Calculated properties

Within r2SCAN, PdRhO2 (space group R-3m) is found to have a real part of the dielectric function at 633 nm of 4.6 and an imaginary dielectric function ε_2(633 nm) of 10.
Within a dielectric-dependent hybrid+SOC, the KTaO3–CaSnO3 heterointerface, pseudomorphic on KTaO3(001) is found to have a ΔE_v (first layer relative to the second layer) of 0.617 eV, a calculated band gap of the first layer of 3.775 eV and a calculated band gap of the second layer of 4.827 eV.
Electrons in Ga2SiSe (space group I-42d) was studied in r2SCAN+SOC, where its largest ratio of power factor to scattering time at 300 K with a thermopower of at least 100 μV/K in magnitude equals 15 ×10¹⁰ W/(m K² s) and its largest ratio of power factor to scattering time at 600 K with a thermopower of at least 100 μV/K in magnitude equals 60 ×10¹⁰ W/(m K² s).
Ca3S2Cl2 (space group C2/m) was studied in r2SCAN+rVV10, where its m_h* along b equals 1.3 m_e and its hole effective mass along the a axis equals 1.4 m_e.
ZnN2H4Te (space group P21) was studied in r2SCAN+rVV10 and r2SCAN, where its Fröhlich α (electrons) equals 0.895, its electron polaron binding energy equals 32 meV, its electron effective mass including polaronic renormalisation equals 0.63 m_e and its average LO phonon energy equals 35 meV.
A selenium monovacancy (V_Se) in ordered Mg0.25Cd0.75Se (space group P-43m) (optimal growth conditions for forming the defect) was studied in r2SCAN+rVV10 with HSE06 band edges, where its defect formation energy at mid-gap equals 1.55 eV.
Within r2SCAN, BaHo2PdO5 (space group P4/mbm) is found to have a Ba-projected mean phonon frequency of 104 cm⁻¹, a Ho-projected mean phonon frequency of 136 cm⁻¹, a Pd-projected mean phonon frequency of 217 cm⁻¹ and an O-projected mean phonon frequency of 388 cm⁻¹.
Within r2SCAN+U, K2FeIrO6 (space group Fm-3m) is found to have an ε_2^inter(0.5 eV) of 2.2, an ε_2^inter(0.75 eV) of 20, an ε_2^inter(1 eV) of 10, an ε_2^inter(1.25 eV) of 3.6, an ε_2^inter(1.5 eV) of 7.1 and an ε_2^inter(2 eV) of 6.7.
hexagonal Ti5Si3(10-10) on top of cubic BN(110) was studied in r2SCAN+rVV10, where its smallest cross-interface atomic separation equals 2.05 angstrom and its interfacial dipole shift equals -0.99 eV.
LaGeSi (space group Imma) was studied in r2SCAN, where its V_zz at the La nucleus equals 1.10 ×10²¹ V/m², its quadrupole asymmetry parameter for lanthanum equals 0.83, its La quadrupolar coupling constant C_Q (absolute value) equals 5.49 MHz, its frequency of the uppermost La NQR line equals 1.09 MHz, its V_zz at the Ge nucleus equals -10.7 ×10²¹ V/m² and its quadrupole asymmetry parameter for germanium equals 0.67.
Within r2SCAN and r2SCAN+rVV10, Cd3BeSe4 (space group P-43m) (remark: signs depend on the cell's orientation) is found to have a r41^ion of -0.81 pm/V.
Holes in ordered ZnTe0.25Se0.75 (space group P-43m) was studied in PBEsol on HSE06 bands+SOC, where its 300 K drift mobility equals 95 cm² V⁻¹ s⁻¹, its 300 K thermoelectric weighted mobility (μ_W) equals 80 cm² V⁻¹ s⁻¹, its diffusivity D (T = 300 K) equals 2.5 cm²/s, its transport relaxation time τ at 300 K equals 32 fs, its acoustic-mode share of the electrical resistance to the nearest 5 per cent equals 10 and its 300 K effective mass for conductivity calculations equals 0.59 m_e.
RbLuS2 (space group P6_3/mmc) was studied in HSE06, where its lowest optical-branch frequency at the BZ center (negative for an imaginary mode) equals 35.82 cm⁻¹.
TlZn3GaO6 (space group R3m) was studied in r2SCAN shifted to the HSE06 gap, where its calculated optical absorption onset relative to E_g equals 0.21 eV, its threshold energy for direct absorption of 10 per micrometer equals 3.53 eV, its α_dir(589 nm) equals 0.71 per μm and its ideal solar cell efficiency for a 0.5 μm thick absorber with direct absorption only equals 18.1 %.
Within r2SCAN, Ag2CdSiS4 (space group Pmn21) is found to have a dν/dP of the highest-wavenumber mode of 8.0 cm-1/GPa, a −d ln ω_max/d ln V of 0.93, a minimum mode Grüneisen parameter for frequencies at or above 50 cm-1 of 0.2 and an incompressibility of 60 GPa.
Within HSE06, Cd2Zn2STe3 (space group Pm) (lattice fixed to that of Hg2Zn2STe3) is found to have a calculated band gap E_g of 0.88 eV.
Within r2SCAN, CsRu2As2 (space group I4/mmm) is found to have an energy of the highest-frequency phonon mode of 35 meV.
A (10-10)-oriented surface of Sr2Cu3Al6 (space group P-62m) (20.1 Å thick) was studied in HSEsol+SOC (remark: doubtful), where its electronic density of states near the Fermi level (within about 0.2 eV) equals 0.264 states/eV per atom.
Within HSE06, K3Ag2NiBr9 (space group P2_1/m) is found to have a calculated band gap E_g of 0.00 eV.
Within r2SCAN, Fe2NiPd (space group P4/mmm) is found to have a ΔE_f of -0.09 eV per atom.
Within r2SCAN, Y2FeNi (space group Amm2) is found to have a shear modulus of 29.2 GPa, a Young's modulus E of 76.9 GPa, a Poisson's ratio ν of 0.32, a density ρ of 5.69 g/cc, a bulk modulus B of 69.1 GPa and an elastic anisotropy (universal index) of 0.81.
La3RhSn5 (space group P-62m) was studied in r2SCAN, where its colour parameter L* equals 76, its a* coordinate in CIELAB color space equals 2, its CIE b* equals -3 and its C* (CIELAB color) equals 4.
Within r2SCAN, Li2Ga2GeS6 (space group Fdd2) is found to have an optical permittivity ε_opt of 4.65, an ionic part of the relative permittivity of 4.64, a refractive index (RI) of 2.16, an optical birefringence of 0.071, a sub-bandgap reflectance of 0.134 and an α_el of 31.4 Å³ per formula unit.
Ac2PuN4 (space group I4/mmm) was studied in r2SCAN, where its mean Bader basin volume V_Bader of Ac equals 23.0 Å3, its mean Bader basin volume V_Bader of Pu equals 13.8 Å3 and its mean Bader basin volume V_Bader of N equals 15.1 Å3.